First-principles data

Tm$_{7}$S$_{9}$ (R$\bar{3}$, rhombohedral); DFT (r2SCAN) (remark: 4f moments left out); net magnetic moment: 0.00 μB per formula unit
Fe$_{3}$Cr$_{2}$V(PO$_{4}$)$_{6}$ (P1, triclinic); r2SCAN+U; net magnetic moment: 3.00 μB per formula unit
LaCuSi (I4$_{1}$md, tetragonal); DFT (r2SCAN); net magnetic moment: 0.00 μB per formula unit
MoB (molybdenum monoboride) (I4$_{1}$/amd, tetragonal); DFT (PBEsol); net magnetic moment: 0.00 μB per formula unit
SmLuO$_{3}$ (Pnma, orthorhombic); DFT (PBE) (remark: 4f moments left out); net magnetic moment: 0.00 μB per formula unit
BaYb$_{2}$CuO$_{5}$ (Pnma, orthorhombic); DFT (r2SCAN); net magnetic moment: 0.00 μB per formula unit
NiPt$_{2}$ (I4/mmm, tetragonal); r2SCAN+SOC; net magnetic moment: 1.64 μB per formula unit
NiV$_{2}$O$_{6}$ (nickel metavanadate) (P2$_{1}$/c, monoclinic); DFT (r2SCAN); net magnetic moment: 0.00 μB per formula unit
ScTi$_{4}$In$_{5}$ (P4/mmm, tetragonal); optPBE-vdW (remark: doubtful; other calculations of this phase find no net moment); net magnetic moment: 0.53 μB per formula unit
DyAgSi (P-62m); HSE12s (remark: other calculations of this phase find no net moment); net magnetic moment: 5.04 μB per formula unit
ZnSnBr$_{4}$ (P$\bar{4}$2$_{1}$c, tetragonal); r2SCAN+rVV10; net magnetic moment: 0.00 μB per formula unit
TiV2S7 (P-1); r2SCAN+rVV10 (remark: the magnetic order is undecided); net magnetic moment: 1.0 μB per formula unit
CrPS$_{3}$Te (C2/m, monoclinic); DFT (r2SCAN) (remark: other calculations of this phase find no net moment); net magnetic moment: 3.0 μB per formula unit
Ba$_{4}$SrRu$_{3}$O$_{12}$ (P6$_{3}$mc, hexagonal); DFT (r2SCAN); net magnetic moment: 2.0 μB per formula unit
NaBaH$_{3}$ (I4/mcm, tetragonal); DFT (r2SCAN); net magnetic moment: 0.00 μB per formula unit
La3ZnSn2 (Pnma); r2SCAN+rVV10 (remark: the magnetic order is undecided); net magnetic moment: 1.06 μB per formula unit
MnPbTeO6 (P312); DFT (r2SCAN) (remark: not the ground state); net magnetic moment: 3.00 μB per formula unit
Mn$_{2}$CdSi (P4/mmm, tetragonal); AM05 (remark: another spin order may be lower); net magnetic moment: 4.55 μB per formula unit
MgMn$_{7}$O$_{8}$ (Cm, monoclinic); PBE+U (remark: another spin order may be lower); net magnetic moment: 4.99 μB per formula unit
Hf$_{3}$ZrTc$_{2}$ (P4/mmm, tetragonal); DFT (r2SCAN); net magnetic moment: 0.00 μB per formula unit
Li4GeS4 (P42/nmc); DFT (r2SCAN); net magnetic moment: 0.00 μB per formula unit
CaPb2RuO6 (R-3); DFT (r2SCAN); net magnetic moment: 2.0 μB per formula unit
Tl3ThNp2Te6 (C2/m); r2SCAN+rVV10; net magnetic moment: 0.00 μB per formula unit
TiSnSb (Fddd, orthorhombic); DFT (PBEsol); net magnetic moment: 0.00 μB per formula unit
CuGa$_{3}$O$_{5}$ (P2$_{1}$, monoclinic); DFT (r2SCAN); net magnetic moment: 0.00 μB per formula unit
Bi$_{2}$CoAlO$_{6}$ (Pmm2, orthorhombic); DFT-LDA (remark: not the ground state); net magnetic moment: 4.0 μB per formula unit
CoAlO$_{3}$ (R3c, rhombohedral); DFT (r2SCAN); net magnetic moment: 0.00 μB per formula unit
PrScSb (I4/mmm, tetragonal); DFT (r2SCAN) (remark: another spin order may be lower); net magnetic moment: 4.03 μB per formula unit
Ba2BiSb2 (Immm); r2SCAN+rVV10; net magnetic moment: 0.00 μB per formula unit
Na$_{3}$Cr$_{6}$Ag$_{2}$O$_{12}$ (P$\bar{1}$, triclinic); PBE+U (remark: another spin order may be lower); net magnetic moment: 17.00 μB per formula unit
GaTiTe (P4/nmm, tetragonal); DFT (r2SCAN); net magnetic moment: 0.00 μB per formula unit
La2MnAlSe6 (Fm-3m); DFT (r2SCAN) (remark: another spin order may be lower); net magnetic moment: 4.02 μB per formula unit